Calculated properties

compound, space group, theory, result
C10H14Cl2N10O, P2/c, r2SCAN+rVV10, Cl quadrupolar coupling constant CQ (absolute value) 7.57 MHz; highest NQR transition frequency for Cl 3.98 MHz
Ta3MnS6, P6_322, r2SCAN, S quadrupolar coupling constant CQ (absolute value) 4.68 MHz; highest NQR transition frequency for S 2.47 MHz
AlMnVB2, Amm2, r2SCAN, Mn quadrupolar coupling constant CQ (absolute value) 3.36 MHz; highest NQR transition frequency for Mn 0.991 MHz; Vzz at the Al nucleus -0.98 ×10²¹ V/m²; Al-site field-gradient asymmetry parameter 0.05; Al quadrupolar coupling constant CQ (absolute value) 3.49 MHz; highest NQR transition frequency for Al 1.05 MHz
V2TaTe6, C2/m, r2SCAN+rVV10, V quadrupolar coupling constant CQ (absolute value) 4.71 MHz; highest NQR transition frequency for V 0.916 MHz
BaSrLaBiO6, Pc, r2SCAN, Sr quadrupolar coupling constant CQ (absolute value) 19.8 MHz; highest NQR transition frequency for Sr 3.07 MHz; Vzz at the La nucleus -13.3 ×10²¹ V/m²; La-site field-gradient asymmetry parameter 0.94; La quadrupolar coupling constant CQ (absolute value) 66.1 MHz; highest NQR transition frequency for La 12.8 MHz
Sc2Hf2Rh3, R-3m, r2SCAN, Hf quadrupolar coupling constant CQ (absolute value) 1317 MHz; highest NQR transition frequency for Hf 282 MHz
AlScB4, Cmmm, r2SCAN, Al quadrupolar coupling constant CQ (absolute value) 1.14 MHz; highest NQR transition frequency for Al 0.341 MHz
C10H14B2Cl4MnN2O4, P-1, r2SCAN+rVV10, Mn quadrupolar coupling constant CQ (absolute value) 14.9 MHz; highest NQR transition frequency for Mn 4.30 MHz; Vzz at the B nucleus 2.99 ×10²¹ V/m²; B-site field-gradient asymmetry parameter 0.28; B quadrupolar coupling constant CQ (absolute value) 2.94 MHz; highest NQR transition frequency for B 1.49 MHz
InK2Cl4F, P4/mmm, r2SCAN+rVV10, In quadrupolar coupling constant CQ (absolute value) 103 MHz; highest NQR transition frequency for In 17.1 MHz; Vzz at the Cl nucleus 9.84 ×10²¹ V/m²; Cl-site field-gradient asymmetry parameter 0.08; Cl quadrupolar coupling constant CQ (absolute value) 19.4 MHz; highest NQR transition frequency for Cl 9.73 MHz
CoZrB4, Pbam, r2SCAN, Co quadrupolar coupling constant CQ (absolute value) 38.1 MHz; highest NQR transition frequency for Co 7.66 MHz
Sn4ZnPd3La2, P-4m2, r2SCAN, Zn quadrupolar coupling constant CQ (absolute value) 7.68 MHz; highest NQR transition frequency for Zn 2.30 MHz
BaAsN, C2/m, r2SCAN+rVV10, As quadrupolar coupling constant CQ (absolute value) 211 MHz; highest NQR transition frequency for As 110 MHz; Vzz at the N nucleus 7.13 ×10²¹ V/m²; N-site field-gradient asymmetry parameter 0.54; N quadrupolar coupling constant CQ (absolute value) 3.52 MHz; highest NQR transition frequency for N 3.12 MHz
VNpLiO6, P-1, r2SCAN+U, V quadrupolar coupling constant CQ (absolute value) 1.74 MHz; highest NQR transition frequency for V 0.370 MHz
C6H4CuNO2, Fdd2, r2SCAN+rVV10, Cu quadrupolar coupling constant CQ (absolute value) 55.9 MHz; highest NQR transition frequency for Cu 28.5 MHz
Bi2CoHo6, P-62m, r2SCAN+rVV10, Bi quadrupolar coupling constant CQ (absolute value) 55.8 MHz; highest NQR transition frequency for Bi 9.30 MHz
C2H8NNaO6P2, P-1, r2SCAN+rVV10, N quadrupolar coupling constant CQ (absolute value) 1.49 MHz; highest NQR transition frequency for N 1.18 MHz
In6CoBa, P4/mmm, r2SCAN, Co quadrupolar coupling constant CQ (absolute value) 65.3 MHz; highest NQR transition frequency for Co 14.0 MHz
HfCuRbTe3, P2_1/m, r2SCAN+rVV10, Cu quadrupolar coupling constant CQ (absolute value) 10.9 MHz; highest NQR transition frequency for Cu 5.43 MHz; Vzz at the Hf nucleus -9.50 ×10²¹ V/m²; Hf-site field-gradient asymmetry parameter 0.06; Hf quadrupolar coupling constant CQ (absolute value) 774 MHz; highest NQR transition frequency for Hf 166 MHz
NiLa5Ge3, P6_3/mcm, r2SCAN, Ge quadrupolar coupling constant CQ (absolute value) 40.0 MHz; highest NQR transition frequency for Ge 6.66 MHz
PdTaHf2, P4/mmm, r2SCAN, Ta quadrupolar coupling constant CQ (absolute value) 2150 MHz; highest NQR transition frequency for Ta 461 MHz; Vzz at the Pd nucleus -8.54 ×10²¹ V/m²; Pd-site field-gradient asymmetry parameter 0.00; Pd quadrupolar coupling constant CQ (absolute value) 136 MHz; highest NQR transition frequency for Pd 40.9 MHz
AgCuSrSb2, I-4m2, r2SCAN+rVV10, Sb quadrupolar coupling constant CQ (absolute value) 350 MHz; highest NQR transition frequency for Sb 105 MHz
CoSbS3, Pnma, r2SCAN, Sb quadrupolar coupling constant CQ (absolute value) 304 MHz; highest NQR transition frequency for Sb 90.6 MHz
BaLaB2O6, C2/c, r2SCAN, La quadrupolar coupling constant CQ (absolute value) 40.6 MHz; highest NQR transition frequency for La 8.37 MHz; Vzz at the B nucleus 2.64 ×10²¹ V/m²; B-site field-gradient asymmetry parameter 0.09; B quadrupolar coupling constant CQ (absolute value) 2.60 MHz; highest NQR transition frequency for B 1.30 MHz
Cu4BaSb2, R-3m, r2SCAN, Sb quadrupolar coupling constant CQ (absolute value) 22.1 MHz; highest NQR transition frequency for Sb 6.62 MHz
NpBiLiS4, Imma, r2SCAN+rVV10, Bi quadrupolar coupling constant CQ (absolute value) 73.3 MHz; highest NQR transition frequency for Bi 11.2 MHz
BiAuPd, I4mm, r2SCAN, Bi quadrupolar coupling constant CQ (absolute value) 185 MHz; highest NQR transition frequency for Bi 30.8 MHz
CaRbP3O9, P-6c2, r2SCAN, Ca quadrupolar coupling constant CQ (absolute value) 0.837 MHz; highest NQR transition frequency for Ca 0.179 MHz; Vzz at the P nucleus -7.78 ×10²¹ V/m²; P-site field-gradient asymmetry parameter 0.86
SrRuIn4, Cmcm, r2SCAN, Ru quadrupolar coupling constant CQ (absolute value) 37.0 MHz; highest NQR transition frequency for Ru 10.7 MHz
Pd2BiO4, I4_1/a, r2SCAN, O quadrupolar coupling constant CQ (absolute value) 2.83 MHz; highest NQR transition frequency for O 0.769 MHz
C6H20CuMnO16, P-1, r2SCAN+U+rVV10, Mn quadrupolar coupling constant CQ (absolute value) 17.9 MHz; highest NQR transition frequency for Mn 4.96 MHz
Sn2Pd3Sr, P6/mmm, r2SCAN, Pd quadrupolar coupling constant CQ (absolute value) 37.8 MHz; highest NQR transition frequency for Pd 11.1 MHz; Vzz at the Sn nucleus -15.3 ×10²¹ V/m²; Sn-site field-gradient asymmetry parameter 0.00
CuLiNa2O2, P4_2/mnm, r2SCAN, Li quadrupolar coupling constant CQ (absolute value) 0.647 MHz; highest NQR transition frequency for Li 0.324 MHz; Vzz at the Cu nucleus -10.3 ×10²¹ V/m²; Cu-site field-gradient asymmetry parameter 0.10; Cu quadrupolar coupling constant CQ (absolute value) 54.9 MHz; highest NQR transition frequency for Cu 27.5 MHz